DFT results

compound & symmetry & system & theory & remark & result \\
\hline
IrRuLa$_{2}$B$_{2}$N$_{2}$ & P-4m2 & - & r²SCAN & - & imaginary part of the interband dielectric function at 3 eV 10; imaginary part of the interband dielectric function at 5 eV 6.5 \\
GaZn$_{3}$La & I4mm & - & r²SCAN & metallic, and in good metals electrons carry most of the heat & electronic thermal conductivity κ$_{e}$ at 300 K estimated using the Wiedemann-Franz law 43 W/(m K); ratio of bulk to shear moduli (K/G) 1.60; longitudinal acoustic velocity 4.56 km/s; transverse wave speed c$_{T}$ 2.66 km/s; average speed of sound 2.95 km/s; T$_{D}$ 327 K; amorphous limit of the lattice thermal conductivity 0.76 W/(m K) \\
monoclinic Ga$_{4}$Al$_{2}$Bi & C2/m, monoclinic & - & r²SCAN & - & shortest Al–Al distance 2.65 angstrom; shortest Ga–Ga distance 2.68 angstrom; shortest Ga–Bi distance 3.15 angstrom \\
I4/mmm CaO$_{2}$(001)/P-43m Cu$_{3}$VS$_{4}$(100) heterojunction & - & - & r²SCAN+rVV10 with HSE06 band edges & - & VBM of CaO$_{2}$ relative to Cu$_{3}$VS$_{4}$ -0.89 eV; CBM of CaO$_{2}$ relative to Cu$_{3}$VS$_{4}$ 2.21 eV \\
NbO$_{2}$F & Imma & - & r²SCAN & - & electron m* (∥ b) 0.52 mₑ; electron effective mass along c 0.72 mₑ; a-axis electron effective mass 1.4 mₑ \\
SnCuHf & P6$_{3}$mc & - & the bands' velocities (r²SCAN, with PBEsol's spin-orbit correction) & - & ω$_{p}$ (r2SCAN + SOC correction, if any) 3.02 eV \\
Co$_{2}$MgO$_{3}$ & P-3m1 & - & r²SCAN+U & - & max. atomic moment 2.60 μ_B; saturation magnetisation μ_0M_s 0.00 T; E(lowest non-FM order) − E(FM) -37 meV per magnetic atom \\
Th6Mg23 & Fm-3m & (100) surface, ending in 4 Mg over 4 Mg and Th & r²SCAN & - & work function 3.5 eV \\
ZrB$_{3}$ & P-3m1 & - & r²SCAN & - & volume per atom 10 Å3/atom \\
PtRh$_{4}$ & Immm & - & r²SCAN & - & shear modulus μ 147 GPa; Young's modulus 376 GPa; Poisson's ratio ν 0.28; theoretical density 14.4 g cm⁻³; hydrostatic bulk modulus 282 GPa; universal anisotropy 0.25 \\
ZrFe6P4 & P-6m2 & - & r²SCAN & - & shortest Fe–P distance 2.19 angstrom; shortest Zr–P distance 2.72 angstrom \\
Ag3AuRu2(SO4)6 & C2/m & - & r²SCAN & - & theoretical density 4.60 g cm⁻³; signed distance to the hull of all other phases (positive above) 29 meV/atom; crystal binding energy relative to isolated atoms 4.15 eV per atom; density of states at the Fermi level 0.11 per eV per atom \\